DFT results

Compound & Symmetry & System & Method & Outer atoms move out from slab middle (As) [Å] \\
\hline
SrAs$_3$(110) slab & C2/m & top layer As, then Sr & r2SCAN+rVV10 & -0.09 \\